compound & space group & case & theory & remark & result \\
\hline
wurtzite GaN & P63mc & C on Ga's site next to a vacancy of Ga & HSE06 & another spin is within 0.1 eV & net magnetic moment of the defect with charge +2 2 μB; net magnetic moment of the defect with charge +1 1 μB \\
monoclinic HfO$_2$ & - & vacancy–vacancy complex (v$_\text{O}$–v$_\text{Hf}$) & HSE06 & the host may rearrange around v_Hf–v_O(+1) & net magnetic moment of the defect with charge +1 1 μB \\
hexagonal La2O3 & P-3m1 & La vacancy & HSE06 & - & net magnetic moment of the defect with charge -3 0 μB \\
zincblende AlAs & - & vacancy–O complex (v$_\text{As}$–O$_\text{As}$) & HSE06 & the host may rearrange around O_As–v_As(0); O_As–v_As can rearrange into a lower defect & net magnetic moment of the defect with charge 0 0 μB \\
BN & F-43m, cubic & Si–C complex (Si$_\text{B}$–C$_\text{N}$) & HSE06 & - & net magnetic moment of the defect with charge +1 1 μB; net magnetic moment of the defect with charge 0 0 μB \\
MgO & Fm-3m & vacancy of O next to interstitial H & HSE06 & the atom fills the vacancy & net magnetic moment of the defect with charge +1 0 μB \\
wurtzite AlN & P63mc & Si on Al's site next to Zn on Al's site & HSE06 & - & net magnetic moment of the defect with charge +1 1 μB; net magnetic moment of the defect with charge 0 0 μB \\
HfZrO$_4$ & Pc, monoclinic & Y–Y complex (Y$_\text{Zr}$–Y$_\text{Hf}$), an ordered alloy & HSE06 & the host may rearrange around Y_Hf–Y_Zr(+1) & net magnetic moment of the defect with charge +1 1 μB \\
monoclinic ZrO2 & P21/c & Cl on O's site next to interstitial O & HSE06 & Cl_O–O_i(+5) has rearranged away from the named sites; the host may rearrange around Cl_O–O_i(+5); Cl_O–O_i(+5) may not be converged & net magnetic moment of the defect with charge +5 0 μB \\
diamond cubic Si & - & Se–N complex (Se$_\text{Si}$–N$_\text{Si}$) & HSE06 & - & net magnetic moment of the defect with charge +1 0 μB; net magnetic moment of the defect with charge 0 1 μB \\
cubic In$_2$O$_3$ & - & vacancy–Mg complex (v$_\text{O}$–Mg$_\text{In}$) & HSE06 & - & net magnetic moment of the defect with charge +2 1 μB; net magnetic moment of the defect with charge +1 0 μB \\
ZB InP & - & Sn–Si complex (Sn$_\text{In}$–Si$_\text{In}$) & HSE06 & - & net magnetic moment of the defect with charge +2 0 μB \\
CaF2 & Fm-3m & Y on Ca's site next to a vacancy of Ca & HSE06 & the host may rearrange around Y_Ca–v_Ca(+1) & net magnetic moment of the defect with charge +1 0 μB \\